Formula, Symmetry, Theory, Remark, Result
triclinic IrPa3Sr8F44, P1, r²SCAN, -, cell volume V (Z = 1) 876.4 Å³; volume per atom 15.65 Å³
CaTa4O11, P6322, r²SCAN0, -, cell volume V (32 atoms) 405.4 Å³; volume per atom 12.67 Å³
rhombohedral ordered In0.125Ga0.375Al0.5As, R3m, GFN1-xTB (tight binding), -, cell volume V (hexagonal axes) 1099 Å³; number of atoms in the cell 48
monoclinic URh2K2Se6, C2/m, r²SCAN+rVV10, -, cell volume V (Z = 2) 566.9 Å³
cubic TiAu3Te4, P-43m, r²SCAN+rVV10, -, cell volume V (Z = 1) 231.0 Å³
rhombohedral ZrTi2MnO6, R3, GGA-PBEsol, doubtful, cell volume V (hexagonal axes) 329.8 Å³; number of formula units Z 3
Ba2SiO2S2, P21/m, HSE, -, cell volume V (14 atoms) 311.3 Å³
Mg2LaZn2, I4/mmm, LDA, -, cell volume V (10 atoms) 215.1 Å³
orthorhombic Ti2N2ClBr, Pmm2, PBE+D3(BJ), -, cell volume V 103.7 Å³; number of formula units Z 1
tetragonal In3Fe, P42/mnm, HSE, "doubtful: a missing or small moment may come from starting with too little spin, or none", cell volume V (Z = 4) 329.6 Å³; volume per atom 20.60 Å³
rhombohedral CdTl4F6, R-3c, r²SCAN, -, "cell volume V (hexagonal axes, 66 atoms) 1290 Å³"
rhombohedral Al2MgSe4, R-3m, r²SCAN+rVV10, -, cell volume V (hexagonal axes) 503.2 Å³; number of formula units Z 3
hexagonal Zn2La, P6/mmm, HSE, -, cell volume V (Z = 1) 69.60 Å³
Mo2Te3S, Cm, r²SCAN+D4, -, cell volume V 295.2 Å³; number of atoms in the cell 12; volume per atom 24.60 Å³
ilmenite-type ZnGeO3, R-3, r²SCAN, -, "cell volume V (hexagonal axes, Z = 6) 296.7 Å³"
tetragonal MoNb2MnN2, P4mm, r²SCAN, -, cell volume V 70.98 Å³; number of formula units Z 1; volume per atom 11.83 Å³
NaTl-type CdLi, -, GGA-PBE, -, cell volume V (16 atoms) 306.0 Å³
hexagonal ScLi3S3, P63mc, r²SCAN, -, cell volume V 230.3 Å³; number of atoms in the cell 14
VIn2F4, I4/mmm, GGA-PBEsol, -, cell volume V (14 atoms) 239.3 Å³
Zr4PtIn3, P4/mmm, SevenNet-0 (machine-learned potential), -, cell volume V (8 atoms) 171.1 Å³
monoclinic Fe4Pd3Co2, C2/m, GGA-PBEsol, -, cell volume V (18 atoms) 223.5 Å³
Li2LaYSe4, P2/m, GGA-PBEsol, -, cell volume V (Z = 1) 188.6 Å³; volume per atom 23.58 Å³
MoWO6, P4mm, r²SCAN, -, cell volume V 112.2 Å³; number of formula units Z 1; volume per atom 14.03 Å³
orthorhombic Al2ZnCo, Cmcm, GGA-PBEsol, -, cell volume V (16 atoms) 214.9 Å³